r2SCAN meta-GGA run on Ba2YCu4O8 (Cmmm) finished: ωp = 2.38 eV, RMS Fermi velocity = 4.43 ×10⁵ m/s, resistivity–mean free path product (ρλ) = 40.0 ×10⁻¹⁶ Ω m², minimum unscreened plasma frequency = 0.53 eV, maximum plasma frequency = 3.94 eV, ρλ product along the best axis = 15.1 ×10⁻¹⁶ Ω m²
r2SCAN meta-GGA run on Au3SiSr3 (C2/m) finished: ωp = 2.68 eV, RMS Fermi velocity = 4.32 ×10⁵ m/s, resistivity–mean free path product (ρλ) = 31.5 ×10⁻¹⁶ Ω m², minimum unscreened plasma frequency = 1.50 eV, maximum plasma frequency = 3.27 eV, ρλ product along the best axis = 22.2 ×10⁻¹⁶ Ω m²
r²SCAN+rVV10 run on Cs2OsP2 (Ibam) finished: ωp = 2.18 eV, RMS Fermi velocity = 3.21 ×10⁵ m/s, resistivity–mean free path product (ρλ) = 34.4 ×10⁻¹⁶ Ω m², minimum unscreened plasma frequency = 0.67 eV, maximum plasma frequency = 3.66 eV, ρλ product along the best axis = 12.4 ×10⁻¹⁶ Ω m²
r2SCAN meta-GGA run on Co2NP2Sr (I4/mmm) finished: ωp = 3.31 eV, RMS Fermi velocity = 4.06 ×10⁵ m/s, resistivity–mean free path product (ρλ) = 19.6 ×10⁻¹⁶ Ω m², minimum unscreened plasma frequency = 3.01 eV, maximum plasma frequency = 3.45 eV, ρλ product along the best axis = 17.8 ×10⁻¹⁶ Ω m²
r²SCAN+rVV10 run on SrRu4Bi12 (Im-3) finished: ωp = 2.10 eV, RMS Fermi velocity = 2.42 ×10⁵ m/s, resistivity–mean free path product (ρλ) = 31.4 ×10⁻¹⁶ Ω m²
r2SCAN meta-GGA run on Au2Ba5 (C2/c) finished: ωp = 1.53 eV, RMS Fermi velocity = 1.95 ×10⁵ m/s, resistivity–mean free path product (ρλ) = 44.7 ×10⁻¹⁶ Ω m², minimum unscreened plasma frequency = 1.47 eV, maximum plasma frequency = 1.60 eV, ρλ product along the best axis = 41.0 ×10⁻¹⁶ Ω m²
r2SCAN meta-GGA run on Sr4Pd3Ge (Pmm2) finished: ωp = 2.67 eV, RMS Fermi velocity = 4.07 ×10⁵ m/s, resistivity–mean free path product (ρλ) = 31.4 ×10⁻¹⁶ Ω m², minimum unscreened plasma frequency = 1.44 eV, maximum plasma frequency = 3.52 eV, ρλ product along the best axis = 20.3 ×10⁻¹⁶ Ω m²
r2SCAN meta-GGA run on Au2CuPd (Fm-3m) finished: ωp = 7.08 eV, RMS Fermi velocity = 10.2 ×10⁵ m/s, resistivity–mean free path product (ρλ) = 10.1 ×10⁻¹⁶ Ω m²
r2SCAN meta-GGA run on MoNbTaV (Imm2) finished: ωp = 5.80 eV, RMS Fermi velocity = 4.68 ×10⁵ m/s, resistivity–mean free path product (ρλ) = 7.52 ×10⁻¹⁶ Ω m², minimum unscreened plasma frequency = 4.50 eV, maximum plasma frequency = 6.92 eV, ρλ product along the best axis = 5.30 ×10⁻¹⁶ Ω m²
r2SCAN meta-GGA run on NSc2SnZr (P4/mmm) finished: ωp = 3.80 eV, RMS Fermi velocity = 3.35 ×10⁵ m/s, resistivity–mean free path product (ρλ) = 12.6 ×10⁻¹⁶ Ω m², minimum unscreened plasma frequency = 3.54 eV, maximum plasma frequency = 4.26 eV, ρλ product along the best axis = 10.8 ×10⁻¹⁶ Ω m²
r2SCAN meta-GGA run on Co2In9K (P6/mmm) finished: ωp = 2.50 eV, RMS Fermi velocity = 4.76 ×10⁵ m/s, resistivity–mean free path product (ρλ) = 45.0 ×10⁻¹⁶ Ω m², minimum unscreened plasma frequency = 2.43 eV, maximum plasma frequency = 2.64 eV, ρλ product along the best axis = 36.3 ×10⁻¹⁶ Ω m²
r2SCAN meta-GGA run on AcNPRu (P4/nmm) finished: ωp = 3.80 eV, RMS Fermi velocity = 5.94 ×10⁵ m/s, resistivity–mean free path product (ρλ) = 20.6 ×10⁻¹⁶ Ω m², minimum unscreened plasma frequency = 3.56 eV, maximum plasma frequency = 3.91 eV, ρλ product along the best axis = 19.0 ×10⁻¹⁶ Ω m²
r2SCAN meta-GGA run on C2GaMgMn4 (P-6m2) finished: ωp = 2.27 eV, RMS Fermi velocity = 2.83 ×10⁵ m/s, resistivity–mean free path product (ρλ) = 27.9 ×10⁻¹⁶ Ω m², minimum unscreened plasma frequency = 2.24 eV, maximum plasma frequency = 2.29 eV, ρλ product along the best axis = 26.3 ×10⁻¹⁶ Ω m²
r²SCAN+rVV10 run on CoFeLa2 (R3m) finished: ωp = 2.94 eV, RMS Fermi velocity = 3.68 ×10⁵ m/s, resistivity–mean free path product (ρλ) = 21.8 ×10⁻¹⁶ Ω m², minimum unscreened plasma frequency = 2.48 eV, maximum plasma frequency = 3.14 eV, ρλ product along the best axis = 19.4 ×10⁻¹⁶ Ω m²
r2SCAN meta-GGA run on CuPt2Sr2 (Immm) finished: ωp = 4.17 eV, RMS Fermi velocity = 6.99 ×10⁵ m/s, resistivity–mean free path product (ρλ) = 20.6 ×10⁻¹⁶ Ω m², minimum unscreened plasma frequency = 3.23 eV, maximum plasma frequency = 5.05 eV, ρλ product along the best axis = 16.5 ×10⁻¹⁶ Ω m²
r2SCAN meta-GGA run on Mg4Rh5Y (P4/mmm) finished: ωp = 5.73 eV, RMS Fermi velocity = 6.74 ×10⁵ m/s, resistivity–mean free path product (ρλ) = 10.6 ×10⁻¹⁶ Ω m², minimum unscreened plasma frequency = 4.66 eV, maximum plasma frequency = 6.19 eV, ρλ product along the best axis = 9.01 ×10⁻¹⁶ Ω m²